Calculated properties

Within HSE06 hybrid DFT, monoclinic I1 Mg1 S2 Sb1 [C2/m] is found to have a cell volume V of 511.0 Å³, a number of atoms in the cell of 20 and a volume per atom of 25.55 Å³.